{"compound": "TaPt5Zn4", "space_group": "P4/mmm", "method": "r2SCAN meta-GGA", "asymmetry parameter of the electric field gradient at Ta": 0.00}
{"compound": "Ba₄LaBi₃O₁₂", "space_group": "Im3̄m, no. 229", "method": "r2SCAN meta-GGA", "asymmetry parameter of the electric field gradient at Bi": 0.00, "size of the Bi NMR quadrupolar coupling CQ [MHz]": 312, "highest ν_NQR(Bi) [MHz]": 52.0}
{"compound": "FePdPtAg", "space_group": "P4mm", "method": "r2SCAN meta-GGA", "asymmetry parameter of the electric field gradient at Ag": 0.00}
{"compound": "TcAuAl2", "space_group": "P4/mmm", "method": "r2SCAN meta-GGA", "asymmetry parameter of the electric field gradient at Tc": 0.00, "electric field gradient Vzz at Al [×10²¹ V/m²]": 2.10, "asymmetry parameter of the electric field gradient at Al": 0.79}
{"compound": "SrZn₃Ti₄O₁₂", "space_group": "Im3̄, no. 204", "method": "r2SCAN meta-GGA", "asymmetry parameter of the electric field gradient at Ti": 0.00, "size of the Ti NMR quadrupolar coupling CQ [MHz]": 0.073, "highest ν_NQR(Ti) [MHz]": 0.016, "electric field gradient Vzz at O [×10²¹ V/m²]": -2.48, "asymmetry parameter of the electric field gradient at O": 0.54, "size of the O NMR quadrupolar coupling CQ [MHz]": 1.54}
{"compound": "ScMg₂Zr₂", "space_group": "I4/mmm, no. 139", "method": "r2SCAN meta-GGA", "asymmetry parameter of the electric field gradient at Zr": 0.00, "size of the Zr NMR quadrupolar coupling CQ [MHz]": 6.66, "highest ν_NQR(Zr) [MHz]": 2.00}
{"compound": "TlAg₂OsCl₈", "space_group": "P1̄, no. 2", "method": "r²SCAN+rVV10", "asymmetry parameter of the electric field gradient at Tl": 0.99, "electric field gradient Vzz at Ag [×10²¹ V/m²]": 7.02, "asymmetry parameter of the electric field gradient at Ag": 0.41}
{"compound": "Hf₂ZrAu₄Sn₄", "space_group": "I4̄2m, no. 121", "method": "r2SCAN meta-GGA", "asymmetry parameter of the electric field gradient at Hf": 0.00, "electric field gradient Vzz at Zr [×10²¹ V/m²]": -0.46, "asymmetry parameter of the electric field gradient at Zr": 0.00}
{"compound": "Pt2NbAl", "space_group": "P4/mmm", "method": "r2SCAN meta-GGA", "asymmetry parameter of the electric field gradient at Nb": 0.00, "electric field gradient Vzz at Al [×10²¹ V/m²]": -0.07, "asymmetry parameter of the electric field gradient at Al": 0.00}
{"compound": "HfPd₅Pt₆", "space_group": "P2/m, no. 10", "method": "r2SCAN meta-GGA", "asymmetry parameter of the electric field gradient at Hf": 0.96}
{"compound": "ordered Ba₀.₁Sr₀.₄Ca₀.₅", "space_group": "P4/mmm, no. 123", "method": "r2SCAN meta-GGA", "asymmetry parameter of the electric field gradient at Ba": 0.00}
{"compound": "Ba₂RhPt", "space_group": "R3m, no. 160", "method": "r²SCAN+rVV10", "asymmetry parameter of the electric field gradient at Rh": 0.00}
{"compound": "KLi₂Ga₂Ge₂", "space_group": "R3̄m, no. 166", "method": "r2SCAN meta-GGA", "asymmetry parameter of the electric field gradient at Ga": 0.00, "size of the Ga NMR quadrupolar coupling CQ [MHz]": 27.0, "highest ν_NQR(Ga) [MHz]": 13.5, "electric field gradient Vzz at Ge [×10²¹ V/m²]": -4.15, "asymmetry parameter of the electric field gradient at Ge": 0.00, "size of the Ge NMR quadrupolar coupling CQ [MHz]": 19.7}
{"compound": "UIr₂Si₂", "space_group": "I4/mmm, no. 139", "method": "r2SCAN meta-GGA", "asymmetry parameter of the electric field gradient at Si": 0.00}
{"compound": "Ba₄InNb₃O₁₂", "space_group": "Im3̄m, no. 229", "method": "r2SCAN meta-GGA", "asymmetry parameter of the electric field gradient at Nb": 0.00, "size of the Nb NMR quadrupolar coupling CQ [MHz]": 40.3, "highest ν_NQR(Nb) [MHz]": 6.72}
{"compound": "Hf₃IrC", "space_group": "Cmcm, no. 63", "method": "r2SCAN meta-GGA", "asymmetry parameter of the electric field gradient at C": 0.92}
{"compound": "BaIn2O4", "space_group": "Fd-3m", "method": "r2SCAN meta-GGA", "asymmetry parameter of the electric field gradient at O": 0.00, "size of the O NMR quadrupolar coupling CQ [MHz]": 4.21, "highest ν_NQR(O) [MHz]": 1.26}
{"compound": "AgHgCl", "space_group": "Pmn2₁, no. 31", "method": "r²SCAN+rVV10", "asymmetry parameter of the electric field gradient at Ag": 0.76, "electric field gradient Vzz at Cl [×10²¹ V/m²]": 6.43, "asymmetry parameter of the electric field gradient at Cl": 0.13, "size of the Cl NMR quadrupolar coupling CQ [MHz]": 12.7, "highest ν_NQR(Cl) [MHz]": 6.37}
{"compound": "PdCr₂S₄", "space_group": "Fd3̄m, no. 227", "method": "r2SCAN meta-GGA", "asymmetry parameter of the electric field gradient at S": 0.00, "size of the S NMR quadrupolar coupling CQ [MHz]": 7.19, "highest ν_NQR(S) [MHz]": 3.59}